DFT results

Ti$_{3}$O$_{5}$ in C2/m was studied in DFT (r2SCAN), where its heat of formation equals -3.22 eV atom⁻¹. As measured, it has a formation enthalpy of -2459.4 kJ/mol (298 K).
Tl$_{2}$Np$_{2}$PuS$_{6}$ in C2/m was studied in r2SCAN+rVV10, where its heat of formation equals -1.58 eV atom⁻¹.
Within r2SCAN+rVV10, Na$_{3}$Nb$_{2}$VTe$_{6}$ in P6$_{3}$/mcm is found to have a heat of formation of -0.73 eV atom⁻¹.
AlPS$_{3}$Se in P1 was studied in PET-OMat-S+D3(BJ) (machine-learned potential), where its heat of formation equals -0.59 eV atom⁻¹.
BaCa$_{4}$Au$_{4}$ in P4$_{2}$/n was studied in DFT (r2SCAN), where its heat of formation equals -0.69 eV atom⁻¹.
CsLiLaRuO6 in F-43m was studied in DFT (r2SCAN), where its heat of formation equals -1.76 eV atom⁻¹.
Cs$_{2}$CdFe(CN)$_{6}$ in Fm$\bar{3}$m was studied in DFT (r2SCAN), where its heat of formation equals -0.19 eV atom⁻¹.
K2NaBAs2 in C2/m was studied in r2SCAN+rVV10, where its heat of formation equals -0.47 eV atom⁻¹.
Ca$_{3}$La$_{2}$Ag$_{3}$CrF$_{18}$ in P1 was studied in DFT (r2SCAN), where its heat of formation equals -3.41 eV atom⁻¹.
Within DFT (r2SCAN), Mn$_{3}$FeS$_{4}$ in P$\bar{4}$3m is found to have a heat of formation of -0.89 eV atom⁻¹.
Within DFT (r2SCAN), La3ScAl8 in P3m1 is found to have a heat of formation of -0.49 eV atom⁻¹.
Within r2SCAN+rVV10, In$_{2}$SnO$_{5}$ in P1 is found to have a heat of formation of -1.89 eV atom⁻¹.